Simulation summary

* Al2CuIr2CrZr2 [P-4m2, #115]: r²SCAN with spin–orbit coupling magnetocrystalline anisotropy constant 1.19 MJ/m³, magnetocrystalline anisotropy energy 0.94 meV per magnetic atom, magnetic anisotropy field HK 11 T, hardness parameter κ 4.41, theoretical maximum energy product 15 kJ/m³, spin contribution to the magnetization 0.28 T
* Fe3Mn2V4 [P-3m1, #164]: r²SCAN with spin–orbit coupling magnetocrystalline anisotropy constant 0.47 MJ/m³, magnetocrystalline anisotropy energy 0.038 meV per magnetic atom, magnetic anisotropy field HK 2.4 T, hardness parameter κ 1.55, theoretical maximum energy product 49 kJ/m³, spin contribution to the magnetization 0.50 T
* Al3Mn2Nb3 [Immm, #71]: r²SCAN with spin–orbit coupling magnetocrystalline anisotropy constant 0.66 MJ/m³, magnetocrystalline anisotropy energy 0.26 meV per magnetic atom
* TiGaSe3 [Pnma, #62]: r²SCAN with spin–orbit coupling magnetocrystalline anisotropy constant 0.046 MJ/m³, magnetocrystalline anisotropy energy 0.035 meV per magnetic atom
* Ta3Cr5N4 [P4mm, #99]: r²SCAN with spin–orbit coupling magnetocrystalline anisotropy constant 2.39 MJ/m³, magnetocrystalline anisotropy energy 0.39 meV per magnetic atom, spin contribution to the magnetization 0.14 T
* RhCr3V4 [P4/mmm, #123]: r²SCAN with spin–orbit coupling magnetocrystalline anisotropy constant -0.11 MJ/m³, magnetocrystalline anisotropy energy -0.0097 meV per magnetic atom, spin contribution to the magnetization 0.07 T
* Ga2Ir4FeMn [P4/mmm, #123]: r²SCAN with spin–orbit coupling magnetocrystalline anisotropy constant 0.39 MJ/m³, magnetocrystalline anisotropy energy 0.13 meV per magnetic atom, magnetic anisotropy field HK 1.0 T, hardness parameter κ 0.73, theoretical maximum energy product 182 kJ/m³, spin contribution to the magnetization 0.96 T
* Pd3Fe [P63/mmc, #194]: r²SCAN with spin–orbit coupling magnetocrystalline anisotropy constant 0.12 MJ/m³, magnetocrystalline anisotropy energy 0.042 meV per magnetic atom, magnetic anisotropy field HK 0.34 T, hardness parameter κ 0.44, theoretical maximum energy product 143 kJ/m³, spin contribution to the magnetization 0.87 T; vs lab value: Pd3Fe (Cu3Au type, Pm-3m): saturation moment per atom = 1.06 μB (300 K)
* Pd3MnO8 [R-3m, #166]: r²SCAN with spin–orbit coupling magnetocrystalline anisotropy constant -0.18 MJ/m³, magnetocrystalline anisotropy energy -0.16 meV per magnetic atom
* V6O7F5 [P1, #1]: r²SCAN with spin–orbit coupling magnetocrystalline anisotropy constant 0.051 MJ/m³, magnetocrystalline anisotropy energy 0.010 meV per magnetic atom, spin contribution to the magnetization 0.66 T
* FeCo2Si [P4/mmm, #123]: r²SCAN with spin–orbit coupling magnetocrystalline anisotropy constant -0.83 MJ/m³, magnetocrystalline anisotropy energy -0.076 meV per magnetic atom, spin contribution to the magnetization 1.55 T; vs lab value: FeCo2Si (Fm-3m): saturation magnetisation = 1.546 T (bulk)
* Au2Pd6Fe [C2/m, #12]: r²SCAN with spin–orbit coupling magnetocrystalline anisotropy constant 0.15 MJ/m³, magnetocrystalline anisotropy energy 0.13 meV per magnetic atom, magnetic anisotropy field HK 0.85 T, hardness parameter κ 0.99, theoretical maximum energy product 37 kJ/m³, spin contribution to the magnetization 0.43 T
* BaMn3(P2O7)2 [P21/c]: r²SCAN with spin–orbit coupling magnetocrystalline anisotropy constant 0.036 MJ/m³, magnetocrystalline anisotropy energy 0.021 meV per magnetic atom, spin contribution to the magnetization 0.21 T
* Os2MnO8 [P-1, #2]: r²SCAN with spin–orbit coupling magnetocrystalline anisotropy constant 1.25 MJ/m³, magnetocrystalline anisotropy energy 1.1 meV per magnetic atom
* MnHf3B7 [Cmcm, #63]: r²SCAN with spin–orbit coupling magnetocrystalline anisotropy constant 1.03 MJ/m³, magnetocrystalline anisotropy energy 0.69 meV per magnetic atom, spin contribution to the magnetization 0.18 T
* RhMnGe [P-62m, #189]: r²SCAN with spin–orbit coupling magnetocrystalline anisotropy constant -0.89 MJ/m³, magnetocrystalline anisotropy energy -0.25 meV per magnetic atom, spin contribution to the magnetization 1.06 T
* ZnCo2Ta [Fm-3m, #225]: r²SCAN with spin–orbit coupling magnetocrystalline anisotropy constant -1.99 MJ/m³, magnetocrystalline anisotropy energy -0.32 meV per magnetic atom
* Cu3Mn [I4/mmm, #139]: r²SCAN with spin–orbit coupling magnetocrystalline anisotropy constant -0.34 MJ/m³, magnetocrystalline anisotropy energy -0.10 meV per magnetic atom, spin contribution to the magnetization 0.97 T
* VCr4Te8 [P-3m1, #164]: r²SCAN with spin–orbit coupling magnetocrystalline anisotropy constant 0.76 MJ/m³, magnetocrystalline anisotropy energy 0.31 meV per magnetic atom, magnetic anisotropy field HK 4.0 T, hardness parameter κ 2.04, theoretical maximum energy product 45 kJ/m³, spin contribution to the magnetization 0.48 T
* RuAlCa2O6 [P4/mmm, #123]: r²SCAN with spin–orbit coupling magnetocrystalline anisotropy constant 0.26 MJ/m³, magnetocrystalline anisotropy energy 0.17 meV per magnetic atom
* Sn2V6C [P-62m, #189]: r²SCAN with spin–orbit coupling magnetocrystalline anisotropy constant 0.18 MJ/m³, magnetocrystalline anisotropy energy 0.025 meV per magnetic atom
* ScMoMn4 [F-43m]: r²SCAN with spin–orbit coupling magnetocrystalline anisotropy constant 0.77 MJ/m³, magnetocrystalline anisotropy energy 0.11 meV per magnetic atom
* Cr3Mn3Te8 [R-3m, #166]: r²SCAN with spin–orbit coupling magnetocrystalline anisotropy constant 1.63 MJ/m³, magnetocrystalline anisotropy energy 0.65 meV per magnetic atom, magnetic anisotropy field HK 5.8 T, hardness parameter κ 2.03, theoretical maximum energy product 99 kJ/m³, spin contribution to the magnetization 0.70 T